Computed values

With r2SCAN, we obtain for CaCu3Al2 [No. 63] a DOS at the Fermi level of 0.36 per eV per atom.
With HSE06+D3(BJ), we obtain for Ag2ZrCl6 [No. 148] (+2% (0001) biaxial strain) an atomic volume of 24.5 Å^3/atom.
With r2SCAN+rVV10, we obtain for a cubic PbS(100)/cubic GaN(110) stack a work of separation of 0.84 J/m², a d_min (film–substrate) of 2.28 Å and an interface dipole (ID) of -0.75 eV.
With r2SCAN, we obtain for CuPS3 [No. 136] a copper phonon band centre of 116 cm-1, a phosphorus phonon band centre of 383 cm-1 and a sulfur phonon band centre of 259 cm-1.
With r2SCAN, we obtain for the (010) K4BaNb5O15 surface [No. 12] a work function of 2.63 eV.
Calculations on Be2B3C2N7 [Cm] with HSE06 yield a calculated VBM–CBM gap of 3.84 eV.
Calculations on Sr8N4S [No. 216] with r2SCAN+rVV10 yield a B/G of 4.74, a longitudinal elastic wave velocity (v_l) of 3.88 km s⁻¹, a transverse sound velocity of 1.57 km s⁻¹, a mean sound velocity v_m of 1.78 km s⁻¹, a θ_D of 176 K and a κ_L,min of 0.43 W/(m·K).
With a dielectric-dependent hybrid + spin-orbit coupling, we obtain for a CaSn0.75Zr0.25O3/SrTiO3 heterostructure, pseudomorphic on SrTiO3(001) (remark: this method failed a lab check: barrier for electrons) a ΔE_c (SrTiO3 relative to CaSn0.75Zr0.25O3) of -1.528 eV.
Calculations on mobile electrons in WSeS [No. 164] with HSE06 + spin-orbit coupling yield a Seebeck coefficient at 900 K and a carrier concentration of 1e+18 cm⁻³ of -543 μV/K, a Seebeck coefficient at 900 K and a carrier concentration of 1e+19 cm⁻³ of -401 μV/K, a Seebeck coefficient at 900 K and a carrier concentration of 1e+20 cm⁻³ of -208 μV/K and a Seebeck coefficient at 900 K and a carrier concentration of 1e+21 cm⁻³ of -80 μV/K.
Calculations on Sr2ScRh4As3 [P-4m2] with r2SCAN yield a mean imaginary part of the interband dielectric function from 800 to 2500 nm of 29.
Calculations on MgMoF6 [No. 12] with HSE06 yield a largest sphere-integrated Mo moment magnitude of 1.10 μB.
With r2SCAN, from the Fermi surface, we obtain for oP10-FeB4 a directionally averaged Drude plasma energy of 2.90 eV.
Calculations on LuAuSTe [R-3m] with r2SCAN+D3(BJ) (remark: doubtful: the gap is so narrow that the bands may be inverted) yield a directionally averaged hole effective mass (harmonic mean) of 0.064 mₑ.
With r2SCAN, we obtain for Cs2LiNd(BO3)2 [No. 57] a mean Bader charge on cesium atoms of 0.86 e, a mean Bader charge on lithium atoms of 0.90 e, a mean Bader charge on neodymium atoms of 2.24 e, a mean Bader charge on boron atoms of 2.38 e and a mean Bader charge on oxygen atoms of -1.60 e.
Calculations on BaAgAu2Si [No. 123] with r2SCAN yield a minimum Ag–Si interatomic distance of 2.45 Å, a minimum Au–Si interatomic distance of 2.50 Å and a minimum Ba–Au interatomic distance of 3.50 Å.
With DD-RSH-CAM, we obtain for O on N's site in Ti3O3N2 [Cm] (site 2a at 0.82 0 0.06) (remark: further charges may be stable) a (+/0) level relative to the valence band maximum of 2.75 eV.
With r2SCAN+rVV10, we obtain for Cs3Pr2SmSe6 [No. 12] an effective electron mass in the b direction of 0.45 mₑ, an electron mass parallel to the a-axis of 0.45 mₑ and a conduction-band effective mass normal to the (001) plane of 0.61 mₑ.
Calculations on VW2Mo2 [No. 166] with r2SCAN yield an unscreened intraband plasma energy of 7.02 eV, a lowest volume plasmon energy E_p of 10.93 eV, a −ε_1/ε_2 at 633 nm of 0.00, an absorptance averaged over the solar spectrum in the opaque limit of 36 %, a light transmittance τ_v of a 10 nm layer of 17 % and a width of the hyperbolic region of 0.00 eV.
Calculations on BaIr4S8 [No. 12] with r2SCAN + spin-orbit coupling (remark: The undoped crystal's own electrons and holes change the coefficient by 10 μV/K or more up to 10¹⁹ per cm³ at 900 K, and the second set's often at heavier doping and lower temperature too. Those values hang on the gap, and on giving electrons and holes the same relaxation time. r2SCAN usually makes a gap too narrow. HSE06 gives these bands a gap of 1.61 eV) yield an intrinsic Seebeck coefficient at 600 K with DOS scattering of -305 μV/K and an intrinsic Seebeck coefficient at 900 K with DOS scattering of -189 μV/K.
Calculations on interstitial Hf in Ca2Hf7O16 [R-3] with r2SCAN with HSE06 band edges yield a zero-phonon line (ZPL) for hole capture at q = +3 of 3.44 eV, a d_FC (hole capture, initial charge state +3) of 1.02 eV, an average phonon energy ⟨ħω⟩ for hole trapping at a defect of charge +3 of 63 meV, a classical hole capture barrier (q = +3) of 1.43 eV, an emission peak energy for radiative hole capture in charge state +3 of 2.42 eV and an emission bandwidth at 300 K for hole capture by a center of charge +3 of 0.65 eV.
Calculations on Ba2IrN2 [No. 139] with r2SCAN yield a logarithmic derivative of the magnetic moment with respect to volume of 1.70 and a bulk modulus B of 62.4 GPa.
Calculations on SrNi2F6 [No. 162] (at a temperature of 300 K) with r2SCAN+U yield a phononic part of the thermal conductivity for heat flow along the crystallographic a axis of 4.8 W/(m·K), a κ_ph ∥ b of 4.8 W/(m·K) and a lattice thermal conductivity along [001] of 3.6 W/(m·K).
Calculations on Cu(111) deposited on Ca-terminated CaZrO3(010) with r2SCAN+rVV10 with HSE06 band edges yield a barrier height Φ_Bn of 2.23 eV.
With r2SCAN with HSE06 band edges, we obtain for the LaS/ZnSe(001) interface (remark: this method failed its lab check) a barrier height Φ_Bn of 0.80 eV and a barrier height Φ_Bp of 1.49 eV.